Compound & Space group & Functional & Result \\
\hline
Co6Zn2BN & P4/mmm & GGA-PBE & conventional cell volume (Z = 1) 106.0 Å³ \\
RbKN2F & C2/m & r²SCAN & volume of the unit cell 398.8 Å³; number of atoms in the cell 20 \\